Computed values

1. Ti₆HgAlN₂ (space group Fm-3m): DFT-r2SCAN magnetic moment per formula unit 0.00 μB